CsAsF6 [No. 148] by r2SCAN → magnitude of the As quadrupole coupling constant 2.11 MHz, max. NQR freq. (As) 1.06 MHz, electric field gradient V_zz at F 19.6 ×10²¹ V/m², (V_xx − V_yy)/V_zz at the F site 0.05
Fe5SiAs [No. 123] by PBEsol → near-Fermi-level density of states (DOS, window half-width ≈ 0.2 eV) 1.106 states/eV per atom, spin polarisation of the electronic states near the Fermi level -67.96 %, maximum local spin moment 2.293 μ_B
CaBa2Si4B2O14 [No. 121] by r2SCAN → maximum squared thickness-shear coupling factor 1.3 %, max. e31,f (clamped film) 0.25 C/m², maximum thin-film energy harvesting figure of merit 1.0 GPa
AgFe2Sc6 [No. 71] by r2SCAN → density of states at the Fermi level 1.05 per eV per atom
C6H13CdNO9 [No. 4] by r2SCAN+rVV10 → electric field gradient V_zz at N -0.85 ×10²¹ V/m², (V_xx − V_yy)/V_zz at the N site 0.95, magnitude of the N quadrupole coupling constant 0.418 MHz, max. NQR freq. (N) 0.413 MHz, electric field gradient V_zz at Cd 3.78 ×10²¹ V/m², (V_xx − V_yy)/V_zz at the Cd site 0.97
La6As2PTe3 [C2/m] by r2SCAN+rVV10 → density of states at the Fermi level 0.43 per eV per atom
InAg3Sr [No. 74] by r2SCAN → intraband plasma frequency 5.03 eV, root-mean-square Fermi velocity 7.00 ×10⁵ m/s, bulk resistivity × electron mean free path 14.9 ×10⁻¹⁶ Ω m², minimum plasma frequency 4.78 eV, largest principal plasma frequency 5.19 eV, figure of merit ρλ along the optimal transport axis 14.2 ×10⁻¹⁶ Ω m²
LiMnSb [P4/nmm] by r2SCAN → average on-site harmonic force constant for lithium 32 N/m, average on-site harmonic force constant for manganese 80 N/m, average on-site harmonic force constant for antimony 109 N/m
CaAu4Ge2 [C2/m] by r2SCAN → width of the energy range where the principal components of Re ε differ in sign 0.00 eV, average interband ε₂ between 800 and 2500 nm 31
SnGa2Pd9 [No. 123] by r2SCAN → reflectance at a wavelength of 450 nm 62 %, reflectance at a wavelength of 550 nm 67 %, reflectance at a wavelength of 633 nm 66 %, reflectance at a wavelength of 650 nm 65 %
MnHfP [No. 189] by r2SCAN → Fermi-level density of states g(E_F) in the presence of SOC 0.43 per eV per atom, spin-orbit-corrected cohesive energy E_coh 5.22 eV atom⁻¹
CoFeLaAs2 [No. 119] by r2SCAN → La-5d N(E_F) per eV per La atom 0.39, La-4f N(E_F) per eV per La atom 0.11, Fe-3d N(E_F) per eV per Fe atom 0.70, Co-3d N(E_F) per eV per Co atom 0.68, As-4s N(E_F) per eV per As atom 0.017, As-4p N(E_F) per eV per As atom 0.16
WScCa2O6 [No. 14] by r2SCAN+U → slope of ln(magnetic moment) vs. ln(volume) 0.56, bulk modulus 164 GPa
Ga0.891Al0.109As [No. 216], random substitutional alloy by HSE06 → calculated band gap 1.50 eV
HgGaCl3 [P21] by r2SCAN+rVV10 → mean Bader effective charge Q_B of Hg 0.33 e, mean Bader effective charge Q_B of Ga 1.41 e, mean Bader effective charge Q_B of Cl -0.58 e
Fe11O16 [No. 166] by r2SCAN+U → D_calc 4.80 g cm⁻³, signed distance to the hull of all other phases (positive above) 88 meV per atom
TiCr2Sr3O9 [No. 5] by r2SCAN+U and PBEsol+U (remark: signs depend on the cell's orientation) → piezoelectric modulus d34 1.3 pC/N, piezoelectric modulus d36 0.4 pC/N
sulfohalite (Na6S2O8ClF), holes by r2SCAN+SOC (remark: The holes are so heavy that they may hop rather than move in bands, which the calculation assumes) → S (300 K, doping 1e+18 cm⁻³) 913 uV/K, S (300 K, doping 1e+19 cm⁻³) 715 uV/K, S (300 K, doping 1e+20 cm⁻³) 517 uV/K, S (300 K, doping 1e+21 cm⁻³) 319 uV/K
GaNd4SbS9 [No. 41] by r2SCAN → b-axis hole effective mass 4.1 m_e, m_h* (∥ a) 4.6 m_e, c-axis hole mass m_h,c 15 m_e
HgCd3S3Se [No. 8], (010) facet, 6.3 Å thick film by PBEsol → VBM depth below vacuum 5.92 eV
C14H20O4 [No. 2] by r2SCAN+rVV10 → hydrostatic pressure coefficient of the energy gap -27.8 meV/GPa, calculated change in band gap per unit volumetric strain 0.46 eV, calculated a_V (lowest direct gap) 0.44 eV, bulk modulus 16.6 GPa
HgC4N2H4Br2 [No. 12], holes by HSE06+SOC → S (900 K, doping 1e+18 cm⁻³) 736 uV/K, S (900 K, doping 1e+19 cm⁻³) 538 uV/K, S (900 K, doping 1e+20 cm⁻³) 339 uV/K, S (900 K, doping 1e+21 cm⁻³) 137 uV/K
Al7Rh [No. 123] by HSE06 → V/N 15.3 Å^3/atom
MgAgCl4 [No. 14] by HSE06 → calculated band gap 1.46 eV
AuSbTe [No. 15] by r2SCAN and r2SCAN+rVV10 → ε(0) 41.4
RuBiS [No. 14] by r2SCAN → u_rms(Bi) along a at 298 K 0.065 Å, root mean square displacement (RMSD) of Bi along the crystallographic b axis at 298 K 0.063 Å, root-mean-square displacement of bismuth along the c axis at 298 K 0.065 Å, u_rms(Ru) along a at 298 K 0.057 Å, root mean square displacement (RMSD) of Ru along the crystallographic b axis at 298 K 0.057 Å, root-mean-square displacement of ruthenium along the c axis at 298 K 0.057 Å
Na5HCl4 [No. 139] by WC (remark: without LO-TO splitting) → highest Γ-point phonon frequency 704 cm⁻¹
C6H2Br2Cl3NO [No. 14] by r2SCAN+rVV10 → mean Bader effective charge Q_B of C 0.39 e, mean Bader effective charge Q_B of H 0.33 e, mean Bader effective charge Q_B of O -1.19 e, mean Bader effective charge Q_B of N -1.32 e, mean Bader effective charge Q_B of Br 0.01 e, mean Bader effective charge Q_B of Cl -0.16 e
MoS0.733Te1.267 [No. 194], random substitutional alloy by r2SCAN+rVV10 → energy of mixing 26.8 meV per atom, Ω (regular solution model) 0.173 eV per shared site, D_calc 6.66 g cm⁻³, deviation from Vegard's law, (V − V_Vegard)/V_Vegard 3.1 %
IrSbSe [No. 29] by r2SCAN → m_e*[100] 0.67 m_e, b-axis electron effective mass 0.71 m_e, effective mass of electrons along the crystallographic c axis 0.73 m_e
ScAgSrS3 [No. 11] by r2SCAN+SOC (remark: The undoped crystal's own electrons and holes change the coefficient by 10 μV/K or more up to 10¹⁸ per cm³ at 900 K, and the second set's often at heavier doping and lower temperature too. Those values hang on the gap, and on giving electrons and holes the same relaxation time. r2SCAN usually makes a gap too narrow. HSE06 gives these bands a gap of 1.61 eV) → relaxation-time-normalized electrical conductivity of the undoped crystal along its most conductive axis at 600 K 0.00068 ×10¹⁸ per Ω m s, relaxation-time-normalized electrical conductivity of the undoped crystal along its most conductive axis at 900 K 0.029 ×10¹⁸ per Ω m s, relaxation-time-normalized conductivity at 600 K (undoped, second-highest principal value) 0.00036 ×10¹⁸ per Ω m s, relaxation-time-normalized conductivity at 900 K (undoped, second-highest principal value) 0.015 ×10¹⁸ per Ω m s, σ_3/τ (undoped, 600 K) 7.6e-05 ×10¹⁸ per Ω m s, σ_3/τ (undoped, 900 K) 0.0027 ×10¹⁸ per Ω m s
PuBi2O4Te [No. 123] by r2SCAN → Fermi-level density of states g(E_F) in the presence of SOC 0.27 per eV per atom